Calculated properties

1. InPb2NaCl8 (P2/m, monoclinic): r²SCAN+rVV10 principal component of the electric field gradient at the indium site -1.58 ×10²¹ V/m², electric field gradient asymmetry η at the indium nucleus 0.42, In quadrupolar coupling magnitude 29.6 MHz, max. NQR freq. (In) 4.86 MHz
2. InFe2Ba3O9 (P-3m1, trigonal): r²SCAN+U principal component of the electric field gradient at the iron site 0.44 ×10²¹ V/m², electric field gradient asymmetry η at the iron nucleus 0.00, principal component of the electric field gradient at the indium site -1.13 ×10²¹ V/m², electric field gradient asymmetry η at the indium nucleus 0.00, In quadrupolar coupling magnitude 21.1 MHz, max. NQR freq. (In) 3.51 MHz
3. InV8Hf3 (R3m, rhombohedral): DFT-r2SCAN principal component of the electric field gradient at the indium site -0.47 ×10²¹ V/m², electric field gradient asymmetry η at the indium nucleus 0.23, In quadrupolar coupling magnitude 8.86 MHz, max. NQR freq. (In) 1.47 MHz
4. Sn3CuNb5 (P63/mcm, hexagonal): DFT-r2SCAN principal component of the electric field gradient at the copper site -2.21 ×10²¹ V/m², electric field gradient asymmetry η at the copper nucleus 0.00, Cu quadrupolar coupling magnitude 11.8 MHz, max. NQR freq. (Cu) 5.89 MHz, principal component of the electric field gradient at the tin site 8.36 ×10²¹ V/m², electric field gradient asymmetry η at the tin nucleus 0.69
5. Bi2LaBaSe6 (P21/c, monoclinic): r²SCAN+rVV10 principal component of the electric field gradient at the barium site 5.45 ×10²¹ V/m², electric field gradient asymmetry η at the barium nucleus 0.52, Ba quadrupolar coupling magnitude 31.1 MHz, max. NQR freq. (Ba) 16.2 MHz, principal component of the electric field gradient at the lanthanum site 4.39 ×10²¹ V/m², electric field gradient asymmetry η at the lanthanum nucleus 0.95
6. BaLaIn6 (Pmm2): DFT-r2SCAN principal component of the electric field gradient at the barium site 2.31 ×10²¹ V/m², electric field gradient asymmetry η at the barium nucleus 0.31, Ba quadrupolar coupling magnitude 13.2 MHz, max. NQR freq. (Ba) 6.70 MHz, principal component of the electric field gradient at the lanthanum site 2.52 ×10²¹ V/m², electric field gradient asymmetry η at the lanthanum nucleus 0.47
7. Nb2Ba2O7 (C2/m, monoclinic): DFT-r2SCAN principal component of the electric field gradient at the barium site 8.91 ×10²¹ V/m², electric field gradient asymmetry η at the barium nucleus 0.69, Ba quadrupolar coupling magnitude 50.8 MHz, max. NQR freq. (Ba) 27.3 MHz, principal component of the electric field gradient at the niobium site 4.92 ×10²¹ V/m², electric field gradient asymmetry η at the niobium nucleus 0.23
8. Ga4NiCo3 (P4/mmm, tetragonal): DFT-r2SCAN principal component of the electric field gradient at the nickel site -0.63 ×10²¹ V/m², electric field gradient asymmetry η at the nickel nucleus 0.60, Ni quadrupolar coupling magnitude 2.46 MHz, max. NQR freq. (Ni) 1.30 MHz
9. Ti3C (Immm, orthorhombic): DFT-r2SCAN principal component of the electric field gradient at the carbon site 0.36 ×10²¹ V/m², electric field gradient asymmetry η at the carbon nucleus 0.75
10. La8CoRh3 (R-3m): DFT-r2SCAN principal component of the electric field gradient at the cobalt site -0.63 ×10²¹ V/m², electric field gradient asymmetry η at the cobalt nucleus 0.00, Co quadrupolar coupling magnitude 6.36 MHz, max. NQR freq. (Co) 1.36 MHz, principal component of the electric field gradient at the rhodium site -4.45 ×10²¹ V/m², electric field gradient asymmetry η at the rhodium nucleus 0.32
11. C14H20MnN2O14 (P-1, triclinic): r²SCAN+U+rVV10 principal component of the electric field gradient at the nitrogen site -2.75 ×10²¹ V/m², electric field gradient asymmetry η at the nitrogen nucleus 0.06, N quadrupolar coupling magnitude 1.36 MHz, max. NQR freq. (N) 1.04 MHz, principal component of the electric field gradient at the manganese site 1.76 ×10²¹ V/m², electric field gradient asymmetry η at the manganese nucleus 0.92
12. AlAg2SbSe4 (P1, triclinic): r²SCAN+rVV10 principal component of the electric field gradient at the aluminum site 1.45 ×10²¹ V/m², electric field gradient asymmetry η at the aluminum nucleus 0.61, Al quadrupolar coupling magnitude 5.13 MHz, max. NQR freq. (Al) 1.45 MHz, principal component of the electric field gradient at the antimony site -10.3 ×10²¹ V/m², electric field gradient asymmetry η at the antimony nucleus 0.18